Computed values

When TbTiVN4 (No. 2) is calculated with r2SCAN+rVV10 (remark: 4f moments left out), the magnetic moment is 0.00 μB/formula unit.
When TaMoS4 (No. 57) is calculated with r2SCAN meta-GGA, the magnetic moment is 0.00 μB/formula unit.
We ran HSE06+D3 on antimony oxychloride (SbOCl) (No. 11) and found that its magnetic moment is 0.00 μB/formula unit.
We ran r2SCAN+rVV10 on Co2TeSe (P-6m2) (remark: the magnetic order is undecided) and found that its magnetic moment is 0.00 μB/formula unit.
We ran DFT (PBEsol) on KCo2Hg9 (No. 191) (remark: another spin order may be lower) and found that its magnetic moment is 2.50 μB/formula unit.
When BaTi3O6 (P4/mmm) is calculated with r2SCAN meta-GGA (remark: another spin order may be lower), the magnetic moment is 1.91 μB/formula unit.
We ran r2SCAN meta-GGA on Eu6Sn2CF (Fm-3m) and found that its magnetic moment is 41.06 μB/formula unit.
We ran DFT (PBEsol) on GdZnGa (No. 194) and found that its magnetic moment is 7.25 μB/formula unit.
When Fe6GaIn (P4/mmm) is calculated with AM05 (remark: another spin order may be lower), the magnetic moment is 13.91 μB/formula unit.
We ran r2SCAN+U on Li3Ni3FeO8 (No. 12) and found that its magnetic moment is 3.0 μB/formula unit.
When Cr2MnAl (No. 99) is calculated with r2SCAN meta-GGA, the magnetic moment is 3.01 μB/formula unit.
When Cr8O21 (No. 2) is calculated with r2SCAN meta-GGA, the magnetic moment is 0.00 μB/formula unit.
We ran r2SCAN+U on KFeO(CO3) (No. 62) and found that its magnetic moment is 0.00 μB/formula unit.
When CuFe3O6 (No. 155) is calculated with r2SCAN meta-GGA, the magnetic moment is 0.00 μB/formula unit.
We ran r2SCAN+U+rVV10 on PbFe5(HSO4)7(SO4)5 (No. 1) and found that its magnetic moment is 5.00 μB/formula unit.
When LaCu2O4 (No. 88) is calculated with HSE06 hybrid DFT (remark: other calculations of this phase find no net moment), the magnetic moment is 1.00 μB/formula unit.